DFT results

Q: What does DFT (PBEsol) give for SnMg2O4 [C2/m, #12] (+1.5% uniaxial strain along [100], other dimensions held)?
A: The CBM effective mass is 0.29 m0.

Task: estimate the DFT (r2SCAN) result for PdLa4Si3 [Pmm2, #25].
Answer: formation energy from the elements -0.78 eV/atom

Q: What does DFT (r2SCAN) give for TaAg2Au8 [Immm]?
A: The ε2^inter(0.5 eV) is 50, the ε2^inter(0.75 eV) is 42, the ε2^inter(1 eV) is 40, the ε2^inter(1.25 eV) is 39, the ε2^inter(1.5 eV) is 39 and the ε2^inter(2 eV) is 28.

Q: What does r2SCAN+rVV10 with HSE06 band edges give for LiI(100) (Fm-3m) with a Pt(100) (Fm-3m) overlayer (remark: this method failed a lab check: a barrier's change between two metals on one substrate)?
A: The Schottky barrier height for electrons is 2.70 eV and the Schottky barrier height for holes is 2.26 eV.